First-principles data

According to HSEsol, VMoPtNi intermetallic in No. 47 has a calculated band gap of 0.0 eV.
According to PET-MAD-S 1.6 (machine-learned potential), Sn2Ca3GeF18 in No. 155 has an elastic stiffness c44 of 41.10 GPa, a Hill-averaged Poisson ratio of 0.276, a polycrystalline longitudinal sound velocity of 4.218 km s⁻¹, a transverse wave speed cT in a polycrystalline solid of 2.345 km s⁻¹ and a Debye temperature from elastic constants of 318.1 K.
According to r²SCAN, La2PdO4 in P4/ncc (at 300 K) has a cubic anharmonic force as a percentage of the harmonic force at classical thermal displacements of 18, a four-phonon percentage of the total scattering rate of heat-carrying phonons of 3 and a percentage contribution of tunneling to thermal conductivity of 5.
At the r²SCAN level, Ag2PdSnF8 (silver palladium tin fluoride) in No. 2 shows a mean atomic volume of 15 Å^3/atom.
According to r2SCAN+rVV10, MgSn5Si4Se12 in P312 has a mean atomic volume of 27 Å^3/atom.
According to HSE06 + SOC, Zn2SnTe4 (zinc tin telluride) in No. 111 has a thermopower S (undoped, a direction, 300 K) of -240 μV/K, a thermopower S (undoped, a direction, 600 K) of -152 μV/K, a thermopower S (undoped, a direction, 900 K) of -115 μV/K, a Seebeck tensor component Scc at room temperature without doping of -60 μV/K, a Seebeck tensor component Scc at 600 K without doping of -91 μV/K and a Seebeck tensor component Scc at 900 K without doping of -86 μV/K.
At the HSE06 level, Ag2NiMnO4 in P2/m shows a high-frequency dielectric constant of 7.03, a refr. index of 2.65, an optical birefringence of 0.206, a R (below Eg) of 0.204 and an electronic dipole polarizability of 15.0 Å³ per formula unit.
At the r2SCAN+rVV10 with HSE06 band edges level, the orthorhombic K2PtS2(011)/cubic Si(110) interface shows a valence band lineup (K2PtS2 measured from Si) of 0.00142 eV and a conduction band lineup (K2PtS2 measured from Si) of 1.29 eV.
According to r2SCAN+D3(BJ)-ATM+SOC, an atomically thin sheet of TiTe2 (titanium telluride) in No. 186 (4L) has an energy of cleavage of 0.3 J/m2.
According to r²SCAN, CeNCl in No. 129 has a mean atomic volume of 18 Å^3/atom.
According to SevenNet-0 (machine-learned potential), TaAu3 in P-6m2 has a mean atomic volume of 18 Å^3/atom.
At the r2SCAN shifted to the HSE06 gap level, Tl2U2O7 (thallium uranium oxide) in No. 12 shows a n∞ of 2.10, a high-frequency dielectric constant of 4.41, a real part of the complex refractive index at 589 nm of 2.17, a long-wavelength birefringence of 0.173, a birefringence at 589 nm of 0.173 and an Abbe value of 19.